Calculated properties

At the r²SCAN+rVV10 shifted to the HSE06 gap level, orthorhombic Cs$_{2}$Ni$_{3}$Se$_{4}$ (space group Fmmm, no. 69) shows a static index of refraction (electronic only) of 2.52, an optical permittivity ε$_{opt}$ of 6.37, an index of refraction at 589 nm of 2.86, a long-wavelength Δn of 0.161, a birefringence at 589 nm of 0.138 and a direct absorption onset at α = 1 μm⁻¹ of 2.41 eV.
At the r²SCAN+rVV10 level, the 1L-GaTe/Mo(111) interface (remark: the sheet didn't stay whole) shows an unrelaxed W$_{sep}$ of 3.534 J m⁻², a sheet-to-surface distance of 1.438 Å, a WF of the contact of 4.130 eV and a change in vacuum level upon adsorption of the 2D material of 0.608 eV.
According to DFT-r2SCAN, hexagonal CaMgSn (space group P-62m, no. 189) has a L* value of 82, a color coordinate a* of 2, a CIE 1976 b* coordinate of 0.00 and a C* of 2.
According to HISS, trigonal Rh$_{4}$NiCu$_{5}$ (space group P3m1, no. 156) (keeping the Co$_{4}$NiCu$_{5}$ lattice) has a magnetic moment per atom of 0.17 Bohr magnetons per atom.
According to HSE06+SOC, hole transport in orthorhombic Ca$_{2}$MgBiSb (space group Cmc2$_{1}$, no. 36) has a S at carrier concentration 1e+18 cm⁻³ and T = 900 K of 36 uV/K, a S at carrier concentration 1e+19 cm⁻³ and T = 900 K of 232 uV/K and a S at carrier concentration 1e+20 cm⁻³ and T = 900 K of 140 uV/K.
According to SevenNet-l3i5 (machine-learned potential), cubic Pb$_{2}$AlNbO$_{6}$ (space group Fm-3m, no. 225) has a polycrystalline longitudinal elastic wave velocity v$_{l}$ of 5.718 km/s, a v$_{t}$ (polycrystal) of 3.059 km/s and a Debye characteristic temperature from elastic data of 438.1 K.
According to DFT-r2SCAN, cubic ScNi$_{3}$C (space group Pm-3m, no. 221) has a free-carrier plasma frequency of 3.55 eV, a v$_{F}$,rms of 2.92 ×10⁵ m/s and a product of electrical resistivity ρ and carrier mean free path λ of 12.2 ×10⁻¹⁶ Ω m².
According to r²SCAN+rVV10 with HSE06 band edges, a vacant copper site in triclinic CuP$_{10}$ (space group P-1, no. 2) (2i position, fractional coordinates 0.23, 0.12, 0.47) (remark: further charges may be stable) has a number of unpaired electrons in the +1 charge state of 0.00, a number of unpaired electrons in the 0 charge state of 1 and a number of unpaired electrons in the -1 charge state of 0.00.
At the DFT-r2SCAN level, orthorhombic Ca$_{6}$IrAg$_{5}$ (space group Cmmm, no. 65) (remark: metallic, and in good metals electrons carry most of the heat) shows a B/G of 2.65, a longitudinal wave speed c$_{L}$ of 3.47 km/s, a transverse wave speed c$_{T}$ of 1.74 km/s, an average speed of sound of 1.95 km/s, a Debye temp. of 202 K and a minimum lattice thermal conductivity of 0.47 W/(m K).
At the DFT-r2SCAN level, hexagonal ordered Cs$_{0.5}$Rb$_{0.5}$GdO$_{2}$ (space group P-6m2, no. 187) shows a ΔH$_{f}$ of -2.84 eV atom⁻¹.
At the DFT-r2SCAN level, monoclinic Sr$_{4}$PbTe$_{3}$Se$_{2}$ (space group Cm, no. 8) shows a mean electronic dielectric constant ε$_{∞}$ of 6.697 and a long-wavelength refractive index n$_{∞}$ averaged over polarisation directions of 2.588.
At the DFT-r2SCAN level, rhombohedral zinc oxide (ZnO) (space group R3m, no. 160) shows a K$_{0}$ of 150 GPa. Measurements on ZnO (zincite, P63mc) find a bulk modulus of 142.6 GPa (single crystal, 298 K, adiabatic, constant electric field).